intermetallic Zr₅InBi₃ (space group P6₃/mcm)
functional: r2SCAN
net moment: 0.00 μB/formula unit

Li₃In₃RhO₈ (lithium indium rhodium oxide) (space group R3̄m)
functional: r2SCAN
magnetic moment: 1.00 μB/formula unit

Ba₄Ge₃O₁₀ (space group Cmce)
functional: r²SCANh
magnetic moment: 0.00 μB per formula unit

Sr₃FeMoO₇ (strontium iron molybdenum oxide) (space group I4mm)
functional: PBE+U
net magnetic moment: 0.00 μB per formula unit

lead(II) oxide (space group Pmn2₁)
functional: r²SCAN+rVV10
total spin moment per formula unit: 0.00 μB

intermetallic Ni₂Pt (space group Fmm2)
functional: r2SCAN
net magnetic moment: 2.02 μB/formula unit

La₃TaSb₅ (lanthanum tantalum antimonide) (space group P6₃/mcm)
functional: r²SCAN+rVV10
net moment per formula unit: 0.00 μB

cobalt(II) oxide (space group P6₃mc)
functional: AM05
remark: not the ground state
total magnetic moment per formula unit: 1.02 μB

strontium boroarsenate (space group P3₁21)
functional: r2SCAN
total spin moment: 0.00 μB/formula unit

double perovskite LiLa₂RuO₆
functional: PBEsol
remark: not the ground state
total magnetic moment: 3.00 μB per formula unit

intermetallic MgCrNi₆ (space group P4/mmm)
functional: r2SCAN
magnetic moment per formula unit: 0.51 μB

Mg3FeAlO6 (space group R3m)
functional: r2SCAN
total spin moment: 0.00 μB/formula unit

Sb₂(SeO₃)₃ (space group P2₁/c)
functional: HSE06
magnetic moment: 0.00 μB per formula unit

Mg2GeO4 (space group Fd-3m)
functional: r2SCAN
total magnetic moment per formula unit: 0.00 μB

Zr₃AuH₂ (zirconium gold hydride) (space group P4₂/mmc)
functional: r2SCAN
total spin moment: 0.00 μB/formula unit

Zr₃SiO₈ (space group I4̄2m)
functional: HSE06
total spin moment: 0.00 μB per formula unit